When AlHfPd5 (No. 123) is calculated with DFT (r2SCAN), the unit cell volume is 111.3 Å³, the number of formula units Z is 1 and the volume per atom is 15.90 Å³. When As2Fe2Rb (No. 139) is calculated with PET-OMat-S (machine-learned potential) (remark: doubtful: it relaxed to a cell whose proportions differ from the given one's by over 8%), the unit cell volume is 210.9 Å³, the number of atoms in the cell is 10 and the volume per atom is 21.09 Å³. We ran DFT (r2SCAN) on BaMgO8V2Zn (No. 45) and found that its unit cell volume is 1304 Å³, its number of formula units Z is 8 and its volume per atom is 12.54 Å³. We ran DFT (PBEsol) on C13P2 (No. 166) and found that its unit cell volume (hexagonal axes, Z = 3) is 319.2 Å³ and its volume per atom is 7.093 Å³.